Computed values

Within DFT-r2SCAN, Co2AlB2 (cobalt aluminum boride) [No. 127] is found to have a small-sphere absorption in water over the 400–700 nm range of 17 μm²/μm³ and a small-sphere absorption in water over the 700–1350 nm range of 6.7 μm²/μm³.
Within DFT-r2SCAN, Au5Zn6Ga [Cmmm] is found to have a small-sphere absorption in water over the 400–700 nm range of 10 μm²/μm³ and a small-sphere absorption in water over the 700–1350 nm range of 2.1 μm²/μm³.
Within DFT-r2SCAN, Ti4C2SbTe [No. 187] is found to have a small-sphere absorption in water over the 400–700 nm range of 17 μm²/μm³ and a small-sphere absorption in water over the 700–1350 nm range of 5.5 μm²/μm³.
Rh5B4 (rhodium boride) [No. 194] was studied in DFT-r2SCAN, where its small-sphere absorption in water over the 400–700 nm range equals 13 μm²/μm³ and its small-sphere absorption in water over the 700–1350 nm range equals 4.7 μm²/μm³.
Within DFT-r2SCAN, ScMg2Rh [Cmcm] is found to have a small-sphere absorption in water over the 400–700 nm range of 20 μm²/μm³ and a small-sphere absorption in water over the 700–1350 nm range of 6.6 μm²/μm³.
intermetallic IrPt [No. 129] was studied in DFT-r2SCAN, where its small-sphere absorption in water over the 400–700 nm range equals 8.1 μm²/μm³ and its small-sphere absorption in water over the 700–1350 nm range equals 1.5 μm²/μm³.
La4GaBiN [Cmcm] was studied in r2SCAN+rVV10, where its small-sphere absorption in water over the 400–700 nm range equals 18 μm²/μm³ and its small-sphere absorption in water over the 700–1350 nm range equals 7.1 μm²/μm³.
Within r2SCAN+rVV10, CeYbSe3 (cerium ytterbium selenide) [No. 63] is found to have a small-sphere absorption in water over the 400–700 nm range of 7.8 μm²/μm³ and a small-sphere absorption in water over the 700–1350 nm range of 2.8 μm²/μm³.